Simulation summary

SrCrHO$_2$ (Ama2) / DFT-r2SCAN / volume 12 Å³ per atom
Zr$_5$Sb$_4$ (P6$_3$/mcm) / r2SCAN+rVV10 / volume 22 Å³ per atom